{"compound": "intermetallic SrPdAuAl₂", "space_group": "P4/nmm", "method": "DFT-r2SCAN", "plasma frequency [eV]": 4.78, "rms Fermi velocity [×10⁵ m/s]": 6.54, "resistivity times mean free path [×10⁻¹⁶ Ω m²]": 14.6, "lowest plasma frequency [eV]": 3.64, "highest plasma frequency [eV]": 5.26, "resistivity times mean free path along best axis [×10⁻¹⁶ Ω m²]": 12.1}
{"compound": "LiNb3O8", "space_group": "Cmcm", "system": "O vacancy, site 4c at 0 0.92 0.25", "method": "r²SCAN with HSE06 band edges", "remark": "further charges may be stable", "zero phonon line (hole capture at charge +1) [eV]": 3.70}